DFT results

Compound & Symmetry & Theory & Remark & Result \\
\hline
Zn2Si2AsP3 & C2 & r²SCAN + SOC & - & Seebeck coefficient S of the undoped material at 900 K -74 μV/K \\
ordered Cd$_{0.2}$Zn$_{0.8}$Te$_{0.8}$Se$_{0.2}$ & Imm2 & r²SCAN + SOC & - & Seebeck coefficient S of the undoped material at 900 K -499 μV/K \\
Ag2PdSnF8 & P-1 & r²SCAN + SOC & The undoped crystal's own electrons and holes change the coefficient by 10 μV/K or more up to 10¹⁸ per cm³ at 900 K, and the second set's often at heavier doping and lower temperature too. Those values hang on the gap, and on giving electrons and holes the same relaxation time. r2SCAN usually makes a gap too narrow. HSE06 gives these bands a gap of 2.94 eV; The holes are so heavy that they may hop rather than move in bands, which the calculation assumes & S (undoped, highest-σ direction, 600 K) 30 μV/K; S (undoped, highest-σ direction, 900 K) 76 μV/K; Seebeck coefficient α without doping (second most conductive axis, T = 600 K) 477 μV/K; Seebeck coefficient α without doping (second most conductive axis, T = 900 K) 208 μV/K; intrinsic S at T = 600 K along the principal axis with the smallest σ -1107 μV/K; intrinsic S at T = 900 K along the principal axis with the smallest σ -693 μV/K \\
Tl$_2$O & R$\bar{3}$m & HSE06 + SOC & - & undoped a-axis Seebeck coefficient at 600 K -258 μV/K; undoped a-axis Seebeck coefficient at 900 K -231 μV/K; S$_c$ (undoped, 600 K) -14 μV/K; S$_c$ (undoped, 900 K) 64 μV/K \\
CaCuScTe$_3$ & P2$_1$/m & r²SCAN + SOC & The undoped crystal's own electrons and holes change the coefficient by 10 μV/K or more up to 10¹⁹ per cm³ at 600 K and up to 10²⁰ at 900 K, and the second set's often at heavier doping and lower temperature too. Those values, of which some even have their sign reversed, hang on the gap, and on giving electrons and holes the same relaxation time. r2SCAN usually makes a gap too narrow. HSE06 gives these bands a gap of 0.70 eV & S (undoped, highest-σ direction, 300 K) 85 μV/K; S (undoped, highest-σ direction, 600 K) 39 μV/K; S (undoped, highest-σ direction, 900 K) 18 μV/K; Seebeck coefficient α without doping (second most conductive axis, T = 300 K) -246 μV/K; Seebeck coefficient α without doping (second most conductive axis, T = 600 K) -179 μV/K; Seebeck coefficient α without doping (second most conductive axis, T = 900 K) -148 μV/K \\
TlAgI$_2$ & I4/mcm & HSE06 + SOC & - & Seebeck coefficient S of the undoped material at 900 K -404 μV/K \\
Na$_2$OsO$_4$ & P$\bar{6}$2m & HSE06 + SOC & The electrons are so heavy that they may hop rather than move in bands, which the calculation assumes & Seebeck coefficient S of the undoped material at 900 K 1007 μV/K \\
Bi$_3$CuS$_5$ & C2/m & HSE06 + SOC & - & Seebeck coefficient S of the undoped material at room temperature -101 μV/K; Seebeck coefficient S of the undoped material at 600 K -55 μV/K; Seebeck coefficient S of the undoped material at 900 K -42 μV/K \\
Zr$_3$Ni$_2$Pd$_2$Sb$_4$ & Pm & r²SCAN + SOC & The undoped crystal's own electrons and holes change the coefficient by 10 μV/K or more up to 10²¹ per cm³ at 300 K, up to 10²¹ at 600 K and up to 10²¹ at 900 K, and the second set's often at heavier doping and lower temperature too. Those values, of which some even have their sign reversed, hang on the overlap, and on giving electrons and holes the same relaxation time. HSE06 gives these bands no gap & intrinsic S at room temperature along the principal axis with the smallest σ -86 μV/K; intrinsic S at T = 600 K along the principal axis with the smallest σ -108 μV/K; intrinsic S at T = 900 K along the principal axis with the smallest σ -106 μV/K \\
LaInGeS$_4$ & P2$_1$ & r²SCAN + SOC & - & Seebeck coefficient S of the undoped material at 900 K 135 μV/K \\
KBa$_4$Sb$_3$O & I4/mcm & HSE06 + SOC & - & undoped a-axis Seebeck coefficient at 900 K -695 μV/K; S$_c$ (undoped, 900 K) -501 μV/K \\
anti-Ruddlesden–Popper Ba4As2O & I4/mmm & r²SCAN + SOC & The undoped crystal's own electrons and holes change the coefficient by 10 μV/K or more up to 10¹⁸ per cm³ at 900 K, and the second set's often at heavier doping and lower temperature too. Those values hang on the gap, and on giving electrons and holes the same relaxation time. r2SCAN usually makes a gap too narrow. HSE06 gives these bands a gap of 1.13 eV & undoped a-axis Seebeck coefficient at 600 K -272 μV/K; undoped a-axis Seebeck coefficient at 900 K -267 μV/K; S$_c$ (undoped, 600 K) -423 μV/K; S$_c$ (undoped, 900 K) -300 μV/K \\
Ba2Ca2Sb2S & I4/mmm & HSE06 + SOC & - & undoped a-axis Seebeck coefficient at 600 K -146 μV/K; undoped a-axis Seebeck coefficient at 900 K -153 μV/K \\
KNdTe$_2$ & R$\bar{3}$m & hybrid DFT (HSE06) & - & Seebeck coefficient S of the undoped material at 900 K -174 μV/K \\
Ga2GeTe & I-42d & r²SCAN + SOC & The undoped crystal's own electrons and holes change the coefficient by 10 μV/K or more up to 10¹⁸ per cm³ at 900 K, and the second set's often at heavier doping and lower temperature too. Those values hang on the gap, and on giving electrons and holes the same relaxation time. r2SCAN usually makes a gap too narrow. HSE06 gives these bands a gap of 1.00 eV & Seebeck coefficient S of the undoped material at 600 K -406 μV/K; Seebeck coefficient S of the undoped material at 900 K -288 μV/K \\
RbSb2Se4 & P-1 & HSE06 + SOC & - & S (undoped, highest-σ direction, 900 K) -285 μV/K; Seebeck coefficient α without doping (second most conductive axis, T = 900 K) 310 μV/K; intrinsic S at T = 900 K along the principal axis with the smallest σ -129 μV/K \\
Ti$_2$TeSe$_6$ & C2/m & r²SCAN + SOC & The undoped crystal's own electrons and holes change the coefficient by 10 μV/K or more up to 10¹⁹ per cm³ at 300 K, up to 10²⁰ at 600 K and up to 10²⁰ at 900 K, and the second set's often at heavier doping and lower temperature too. Those values hang on the gap, and on giving electrons and holes the same relaxation time. r2SCAN usually makes a gap too narrow. HSE06 gives these bands a gap of 0.38 eV & Seebeck coefficient S of the undoped material at room temperature 9 μV/K; Seebeck coefficient S of the undoped material at 600 K 8 μV/K; Seebeck coefficient S of the undoped material at 900 K 15 μV/K \\
GeSe$_2$ & Ibam & HSE06 + SOC & - & Seebeck coefficient S of the undoped material at 900 K -480 μV/K \\
TiS$_2$ & P6$_3$mc & r²SCAN + SOC & The undoped crystal's own electrons and holes change the coefficient by 10 μV/K or more up to 10¹⁸ per cm³ at 300 K, up to 10²⁰ at 600 K and up to 10²⁰ at 900 K, and the second set's often at heavier doping and lower temperature too. Those values hang on the gap, and on giving electrons and holes the same relaxation time. r2SCAN usually makes a gap too narrow. HSE06 gives these bands a gap of 0.68 eV & undoped a-axis Seebeck coefficient at room temperature 154 μV/K; undoped a-axis Seebeck coefficient at 600 K 80 μV/K; undoped a-axis Seebeck coefficient at 900 K 44 μV/K; S$_c$ (undoped, 300 K) 200 μV/K; S$_c$ (undoped, 600 K) 331 μV/K; S$_c$ (undoped, 900 K) 354 μV/K \\
SrYCuSe2S & Cmcm & HSE06 + SOC & - & Seebeck coefficient S of the undoped material at 900 K -390 μV/K \\
ScIr$_3$B$_4$ & P6$_3$/m & r²SCAN + SOC & The undoped crystal's own electrons and holes change the coefficient by 10 μV/K or more up to 10²¹ per cm³ at 300 K, up to 10²¹ at 600 K and up to 10²¹ at 900 K, and the second set's often at heavier doping and lower temperature too. Those values hang on the overlap, and on giving electrons and holes the same relaxation time. r2SCAN can close a real gap. HSE06 gives these bands no gap & Seebeck coefficient S of the undoped material at room temperature 27 μV/K; Seebeck coefficient S of the undoped material at 600 K 26 μV/K; Seebeck coefficient S of the undoped material at 900 K 13 μV/K \\
Sr$_2$Zn$_2$O$_2$TeSe & P3m1 & HSE06 + SOC & - & undoped a-axis Seebeck coefficient at 900 K -182 μV/K; S$_c$ (undoped, 900 K) -1023 μV/K \\
Ca$_3$Al$_2$P$_4$ & C2/c & r²SCAN + SOC & - & Seebeck coefficient S of the undoped material at 900 K 220 μV/K \\
Ba3Hf2S7 & I4/mmm & HSE06 + SOC & - & undoped a-axis Seebeck coefficient at 900 K -722 μV/K; S$_c$ (undoped, 900 K) 1060 μV/K \\